HSE06 hybrid DFT gives monoclinic SiGe [P2_1] (4:4 superlattice) an onset of strong absorption (10 per μm) of 1.848 eV, a reflectance at 589 nm of 50.16 %, a refractive index at 589 nm of 5.712, an extinction coefficient at 589 nm of 0.892, a refractive index at 193 nm of 1.056 and an extinction coefficient at 193 nm of 2.881.